First-principles data

When electrons in Ag2ZnSnTeS3 [Cm] is calculated with r²SCAN+SOC (remark: The undoped crystal's own electrons and holes change the coefficient by 10 μV/K or more up to 10¹⁸ per cm³ at 600 K and up to 10¹⁹ at 900 K, and the second set's often at heavier doping and lower temperature too. Those values hang on the gap, and on giving electrons and holes the same relaxation time. r2SCAN usually makes a gap too narrow. HSE06 gives these bands a gap of 0.89 eV), the Seebeck coefficient at 600 K and a carrier concentration of 1e+18 cm⁻³ is -215 μV/K, the Seebeck coefficient at 600 K and a carrier concentration of 1e+19 cm⁻³ is -158 μV/K and the Seebeck coefficient at 600 K and a carrier concentration of 1e+20 cm⁻³ is -74 μV/K.
We ran r2SCAN meta-GGA on a dititanium carbide(310) slab [Pn-3m, #224] (remark: perhaps lowered by a distortion) and found that its surface energy is 0.10 J/m².
We ran PET-OMAD-S (machine-learned potential) on HfTiSi4 [F222] (remark: without LO-TO splitting) and found that its top zone-centre optical mode is 388 cm⁻¹.
When F6NaRbZr [P312, #149] is calculated with DFT-LDA, the lowest zone-centre optic mode frequency (negative when imaginary) is 40.13 cm⁻¹.
We ran r2SCAN meta-GGA on MgAuSb [F-43m] and found that its ΔHf is -0.48 eV atom⁻¹.
When InNOZn [Pmc21, #26] (at 600 K) is calculated with r2SCAN meta-GGA, the phonon frequency below which 50% of the heat is carried is 62 cm⁻¹ and the phonon frequency below which 90% of the heat is carried is 140 cm⁻¹.
When BiGaPd5 [P4/mmm, #123] is calculated with r2SCAN meta-GGA, the compression modulus is 140 GPa.
We ran r²SCAN+rVV10 on ZnO(10-10) (P63mc) covered by LiCl(100) (Fm-3m) and found that its ideal work of separation (W_sep) is 0.700 J/m², its shortest film–substrate distance is 1.91 Å and its interface dipole Δ is -0.253 eV.
When Ca2Tb3Te6 [C2/m, #12] is calculated with r2SCAN meta-GGA, the Drude plasma frequency calculated with r2SCAN is 2.63 eV, the electrical resistivity of a square nanowire 8 nm wide at 300 K (r2SCAN) is 83.2 μΩ cm, the phonon-limited resistivity at 77 K from the Ziman formula (r2SCAN) is 7.59 μΩ cm, the Drude momentum relaxation time at T = 300 K calculated with r²SCAN is 18.5 fs, the phonon-limited temperature coefficient of resistivity α (r2SCAN, 300 K) is 0.347 % per K and the ratio of the largest to the smallest principal resistivity calculated with r2SCAN is 1.21.
When MgOY3 [Pm-3m, #221] is calculated with r2SCAN meta-GGA, the imaginary dielectric function ε2 (interband only) at 3 eV is 9.1 and the imaginary dielectric function ε2 (interband only) at 5 eV is 3.1.
We ran r²SCAN+rVV10 on C6H7N2NaO6 [P-1, #2] and found that its 2p-projected electron count per C site in the occupied bands is 2.3, its DOS-weighted average of E − E_VBM over occupied C 2p states is -5.37 eV, its 2p-projected electron count per O site in the occupied bands is 4.8, its DOS-weighted average of E − E_VBM over occupied O 2p states is -3.23 eV, its 2p-projected electron count per N site in the occupied bands is 3.4 and its DOS-weighted average of E − E_VBM over occupied N 2p states is -3.69 eV.
When Ag2MgSnTe4 [I-42m] is calculated with HSE06+SOC, the undoped electrical conductivity over relaxation time at 600 K is 0.0048 ×10¹⁸ per Ω m s and the undoped electrical conductivity over relaxation time at 900 K is 0.076 ×10¹⁸ per Ω m s.
When Ag2S2SnTe2Zn [Fmm2, #42] is calculated with HSE06+SOC, the undoped electrical conductivity over relaxation time at 300 K is 0.014 ×10¹⁸ per Ω m s, the undoped electrical conductivity over relaxation time at 600 K is 0.41 ×10¹⁸ per Ω m s and the undoped electrical conductivity over relaxation time at 900 K is 1.6 ×10¹⁸ per Ω m s.
We ran HSE06+SOC on the AlxGa1−xAs (x = 0.8125)/Ge interface grown on Ge(110) (remark: this method failed a lab check: barrier for electrons) and found that its CBM of Ge relative to Al0.8125Ga0.1875As is -0.112 eV.
When CeK2O12Te3 [R-3m, #166] is calculated with r2SCAN meta-GGA, the average QTAIM atomic volume of K is 24.2 Å^3, the average QTAIM atomic volume of Ce is 15.8 Å^3, the average QTAIM atomic volume of Te is 8.4 Å^3 and the average QTAIM atomic volume of O is 16.2 Å^3.
We ran HSE06 hybrid DFT on KTbTe4 [P4/nbm, #125] (remark: 4f levels left out) and found that its theoretical electronic band gap is 0.66 eV.